{"formula": "Ba8InPd2", "sg": "C2/m, #12", "xc": "r²SCAN", "absolute value of eQV_zz/h at the indium nucleus [MHz]": 68.1, "highest-frequency In NQR line [MHz]": 11.3}
{"formula": "Ag5S6Sr2Y", "sg": "C2/m, #12", "case": "Y vacancy, in the growth that favours it most", "xc": "r2SCAN with HSE06 band edges", "remark": "further charges may be stable", "midgap formation energy [eV]": 0.62}
{"formula": "spinel O4Sc2Zn", "case": "Zn vacancy", "xc": "r2SCAN with HSE06 band edges", "unpaired-spin count for q = -1": 1, "unpaired-spin count for q = -2": 0.00}
{"formula": "CuInTe2(001) covered by ZnTe(100), coincidence cell 2", "xc": "r2SCAN+rVV10", "separation work [J/m2]": 1.60, "minimum interfacial distance [Å]": 2.57, "interfacial dipole [eV]": 0.0660}
{"formula": "aluminate sodalite Al6Ca4O12Te", "xc": "r²SCAN", "shear modulus of elasticity [GPa]": 31, "Young's modulus [GPa]": 83}
{"formula": "Ti3TaMn2", "sg": "P4/mmm", "xc": "r²SCAN", "unscreened plasma frequency [eV]": 4.79, "RMS Fermi velocity [×10⁵ m/s]": 3.79, "ρ0 × λ [×10⁻¹⁶ Ω m²]": 8.73, "min. plasma freq. [eV]": 2.95, "maximum plasma energy ħω_p [eV]": 5.48, "resistivity–mean free path product along the best axis [×10⁻¹⁶ Ω m²]": 6.70}
{"formula": "Mo(110)/ML GaSe contact", "xc": "r2SCAN+rVV10", "work of separation without relaxation [J/m2]": 1.333, "vertical separation dz at the interface [Å]": 2.401, "contact work function [eV]": 4.651, "vacuum level shift on adding the 2D layer [eV]": -0.319}
{"formula": "C3Ti2Zr", "sg": "P-3m1, #164", "xc": "r²SCAN", "mean Bader effective charge QB of Zr [e]": 1.95, "mean Bader effective charge QB of Ti [e]": 1.80, "mean Bader effective charge QB of C [e]": -1.85}
{"formula": "amorphous Ge0.41As0.21Te0.22Se0.16", "xc": "r2SCAN+rVV10", "remark": "a learned potential made the glass; its conductivities tend to be high", "Cahill-Watson-Pohl minimum thermal conductivity at T = 300 K [W/m·K]": 0.35, "Cahill–Pohl κ_min(T → ∞) [W/m·K]": 0.35, "longitudinal acoustic (LA) sound velocity vLA [km s⁻¹]": 2.78, "transverse sound velocity vt [km s⁻¹]": 1.53}
{"formula": "BaCuP2", "sg": "Cmcm, #63", "xc": "r²SCAN", "electric field gradient Vzz at Ba [×10²¹ V/m²]": -1.74, "electric field gradient asymmetry η at the barium nucleus": 0.15, "absolute value of eQV_zz/h at the barium nucleus [MHz]": 9.94, "highest-frequency Ba NQR line [MHz]": 4.99, "electric field gradient Vzz at Cu [×10²¹ V/m²]": 1.60, "electric field gradient asymmetry η at the copper nucleus": 0.51}
{"formula": "ordered V3Sn0.5Ge0.5", "sg": "Pm-3, #200", "xc": "r²SCAN", "V/N [A^3/atom]": 14}
{"formula": "AlGa3O3", "sg": "P-3, #147", "xc": "r²SCAN", "V/N [A^3/atom]": 13}
{"formula": "AgCs2O2Rb3Te", "sg": "Pmm2, #25", "xc": "r²SCAN", "average ε∞": 3.338, "n∞ (orientational average)": 1.827}
{"formula": "Al5CrZr", "sg": "P4/mmm, #123", "xc": "r²SCAN", "volume-normalized absorption cross section of a small nanosphere in water (400–700 nm) [μm²/μm³]": 14, "volume-normalized absorption cross section of a small nanosphere in water (700–1350 nm) [μm²/μm³]": 7.3}
{"formula": "La5ScY4", "sg": "P4/mmm, #123", "xc": "r²SCAN", "cohesive energy (E_coh) [eV atom⁻¹]": 3.98, "D_calc [g/cc]": 5.22}
{"formula": "ScVO4", "sg": "P2/c", "case": "-0.8% uniaxial strain along [010]", "xc": "PBEsol", "lowest zone-center optical phonon frequency (negative if imaginary) [cm⁻¹]": 105.6, "average ε∞": 6.742, "n∞ (orientational average)": 2.596}
{"formula": "B4NiO10Sc2", "sg": "P21/c, #14", "xc": "r2SCAN+U", "linear pressure coefficient of Eg [meV/GPa]": 7.1, "calculated band-gap deformation potential dE_g/d ln V [eV]": -1.47, "calculated dE_g^dir/d ln V [eV]": -1.82, "volume dependence of the magnetic moment, ∂ln m/∂ln V": -0.03, "bulk modulus of elasticity [GPa]": 209}
{"formula": "Mg2ZnBN3", "sg": "P63/mmc", "case": "at 600 K", "xc": "r²SCAN", "lattice thermal conductivity along the a axis within a single 100 nm grain [W/m·K]": 13, "grain-interior phonon thermal conductivity parallel to b at 100 nm grain size [W/m·K]": 13, "single-grain lattice thermal conductivity κl (c axis, 100 nm grain) [W/m·K]": 5.1}
{"formula": "Hf2O6Zr", "sg": "I4/m, #87", "xc": "r2SCAN0", "calculated minimum direct energy gap [eV]": 7.39, "D_calc [g/cc]": 6.35, "energy above the lowest-energy combination of other phases [meV per atom]": 154}
{"formula": "Br6CdK4", "sg": "R-3c, #167", "case": "holes", "xc": "HSE06 with spin–orbit coupling", "remark": "The holes are so heavy that they may hop rather than move in bands, which the calculation assumes", "Seebeck coefficient at 300 K and a carrier concentration of 1e+18 cm⁻³ [μV K⁻¹]": 723, "Seebeck coefficient at 300 K and a carrier concentration of 1e+19 cm⁻³ [μV K⁻¹]": 525, "Seebeck coefficient at 300 K and a carrier concentration of 1e+20 cm⁻³ [μV K⁻¹]": 327, "Seebeck coefficient at 300 K and a carrier concentration of 1e+21 cm⁻³ [μV K⁻¹]": 137}
{"formula": "ordered InSb0.125As0.875", "sg": "F-43m, #216", "xc": "r2SCAN+rVV10", "average on-site harmonic force constant for indium [N/m]": 127, "average on-site harmonic force constant for antimony [N/m]": 160, "average on-site harmonic force constant for arsenic [N/m]": 146}
{"formula": "C6Mo3Si2Ti", "sg": "P3m1, #156", "xc": "r²SCAN", "length of lattice vector a [Å]": 3.161, "c-axis length [Å]": 16.66, "D_calc [g/cc]": 5.343, "average distance from each atom to its closest neighbor [Å]": 1.954}
{"formula": "CsAuHgSe2", "sg": "Cmme", "xc": "MACE-MPA-0 (machine-learned potential)", "V/N [A^3/atom]": 35}
{"formula": "YNi2In2", "sg": "P4/nmm", "xc": "r²SCAN", "interband ε2 at 3 eV": 8.9, "interband ε2 at 5 eV": 7.7}